DFT results

crystal & symmetry & functional & remark & result \\
\hline
Pb$_3$W$_2$N$_6$ & I4/mmm, #139 & DFT-r2SCAN & - & cell volume V 340.3 Å³; number of formula units Z 2 \\
Nd$_4$Al$_2$O$_9$ & P2$_1$/c, #14 & DFT-r2SCAN & - & cell volume V (Z = 4) 906.0 Å³; volume per atom 15.10 Å³ \\
K$_4$Ba$_4$Bi$_4$HfSn$_3$O$_{24}$ & Fmmm, #69 & DFT-r2SCAN & - & cell volume V 2302 Å³; number of formula units Z 4; volume per atom 14.39 Å³ \\
orthorhombic SiSe2 & Ibam & DFT (LDA) & doubtful: it relaxed to a cell whose proportions differ from the given one's by over 8% & cell volume V (12 atoms) 310.4 Å³ \\
BiNiTiO5 & P-1 & PBE+U & - & cell volume V 223.5 Å³; number of atoms in the cell 16 \\
modified-fluorite RuO$_2$ & - & revPBE & - & cell volume V (Z = 4) 117.6 Å³ \\
ordered Sc$_{0.75}$In$_{0.25}$N & I4/mmm, #139 & DFT-r2SCAN & - & cell volume V 188.6 Å³; number of atoms in the cell 16 \\
rock-salt TiN & Fm-3m & DFT (LDA) & - & cell volume V 73.06 Å³; number of formula units Z 4; volume per atom 9.133 Å³ \\
Y8C3N & R-3m & DFT-PBEsol & - & cell volume V (hexagonal axes) 781.5 Å³; number of formula units Z 3 \\
NaAgClI & P4/mmm & DFT-PBEsol & - & cell volume V 102.8 Å³; number of atoms in the cell 4; volume per atom 25.71 Å³ \\
Sn3S2Se & I4/mmm & TPSS & - & cell volume V 305.7 Å³; number of atoms in the cell 12 \\
Ga4Al2As3P3 & C2 & PET-OMAD-S (machine-learned potential) & - & cell volume V (24 atoms) 514.8 Å³ \\
C40 NbSi$_2$ & P6$_2$22, #180 & DFT-PBE & - & cell volume V (9 atoms) 132.4 Å³; volume per atom 14.71 Å³ \\
InB$_3$N$_4$ & P$\bar{4}$3m, #215 & GFN1-xTB (tight binding) & - & cell volume V (8 atoms) 65.62 Å³ \\
ZrO$_2$ & Pbcn, #60 & MACE-MPA-0 (machine-learned potential) & - & cell volume V (12 atoms) 155.9 Å³ \\
Ta$_4$VRu$_3$ & Pmmm, #47 & DFT-r2SCAN & - & cell volume V 124.7 Å³; number of atoms in the cell 8 \\
Mg$_2$Mn$_3$AlSe$_8$ & R$\bar{3}$m, #166 & DFT-PBEsol & - & cell volume V (hexagonal axes, 42 atoms) 919.1 Å³ \\
Nb4Al3 & I4/mmm & DFT-PBEsol & - & cell volume V 238.6 Å³; number of atoms in the cell 14 \\
NbMo3W2CN5 & Pm & PET-MAD-S 1.6 (machine-learned potential) & - & cell volume V 123.7 Å³; number of formula units Z 1 \\
H$_9$Si$_3$N & P$\bar{1}$, #2 & r²SCAN+rVV10 & - & cell volume V (Z = 2) 296.9 Å³ \\
Na$_2$AuAs & Cmcm, #63 & DFT-r2SCAN & - & cell volume V 358.7 Å³; number of atoms in the cell 16; volume per atom 22.42 Å³ \\
rock-salt KF & - & DFT-PBEsol & - & cell volume V (8 atoms) 148.8 Å³; volume per atom 18.60 Å³ \\
BeSO4 & Pc & DFT-PBE & - & cell volume V 146.9 Å³; number of formula units Z 2; volume per atom 12.24 Å³ \\
HfW$_3$Al$_2$C$_2$ & P3m1, #156 & revPBE & - & cell volume V 113.5 Å³; number of atoms in the cell 8 \\